DFT results

formula & symmetry & system & functional & remark & result \\
\hline
ZnBeSe₂ & Pmn2₁ & T = 300 K & r2SCAN & - & lattice contribution to the thermal conductivity parallel to a 21 W/(m·K); lattice thermal conductivity along [010] 16 W/(m·K); LTC along the c-axis 16 W/(m·K) \\
HfTiMo₂ & P4/mmm & - & r2SCAN & - & mass per unit volume 10.22 g cm⁻³; mean nearest-neighbour distance 2.772 Å; a 3.256 Å; c 6.407 Å; average Ti-site bond length (8 nearest neighbors) 2.738 Å \\
C₁₆H₂₀FeN₁₄S₂ & P1̄ & - & r²SCAN+rVV10 shifted to the HSE06 gap & - & index of refraction at 30° to the b-axis for a wavelength of 589 nm 1.71; index of refraction at 589 nm along a principal axis tilted 41° from a 1.75; n(589 nm) at 23° from c 1.99 \\
hcp Au & P63/mmc & - & r2SCAN & - & Bader volume averaged over Au sites 17.6 Å^3 \\
WCrCoIr & Pmmm & - & r2SCAN & - & chromium electric field gradient (Vzz) -1.64 ×10²¹ V/m²; size of the Cr NMR quadrupolar coupling CQ 5.97 MHz; max. NQR freq. (Cr) 3.03 MHz \\
SrCu₄Bi & F4̄3m & - & r2SCAN & - & D(EF) with spin-orbit interaction 0.30 per eV per atom \\
Ca₉In₄N & I4/m & - & r2SCAN & - & calcium 3d density of states at the Fermi energy per eV per calcium atom 0.54; indium 5s density of states at the Fermi energy per eV per indium atom 0.034; indium 5p density of states at the Fermi energy per eV per indium atom 1.23; nitrogen 2p density of states at the Fermi energy per eV per nitrogen atom 0.081 \\
BiBO₃ & P2/c & - & r2SCAN & - & electron effective mass for density of states calculations 1.7 mₑ; Nc at room temperature 5.7e+19 cm⁻³; energy difference between the first and second conduction bands 0.00 eV; hole effective mass 1.1 mₑ; hole DOS effective mass 1.8 mₑ; valence-band effective DOS at room temperature 6e+19 cm⁻³ \\
wurtzite GaN & - & defect pair of a Ga-site vacancy and a Mg dopant on a Ga site & HSE06 & Mg_Ga–v_Ga(+2) can rearrange into a lower defect; the host may rearrange around Mg_Ga–v_Ga(+2); Mg_Ga–v_Ga can rearrange into a lower defect & total magnetization for charge state q = +2 2 μB \\
CaCu₂Al₉ & I4₁/amd & - & r2SCAN & - & shear modulus G 30.5 GPa; elastic modulus (E) 81.8 GPa; Poisson ratio (ν) 0.34; mass per unit volume 3.40 g cm⁻³; K 84.3 GPa; universal elastic anisotropy index 0.18 \\
AgPN₂ & I4̄2d & - & PBEsol, with HSE06's band energies & - & ρ_acoustic/ρ_total for holes, to the nearest 5% 5 %; hole momentum relaxation time 38 fs; c-axis hole mobility (tetragonal, trigonal or hexagonal crystal) 54 cm²/Vs; hole mobility along the highest-mobility axis (full matrix elements) 54 cm²/Vs; magnitude of the thermoelectric power α for hole doping of 10¹⁸ cm⁻³ within that model 530 uV/K; hole density-of-states effective mass (HSE06 bands) 2.14 mₑ \\
Ba₃Ni₂Zn & Pnma & - & r2SCAN & - & barium 5d density of states at the Fermi energy per eV per barium atom 0.59; nickel 3d density of states at the Fermi energy per eV per nickel atom 0.29; zinc 3d density of states at the Fermi energy per eV per zinc atom 0.008 \\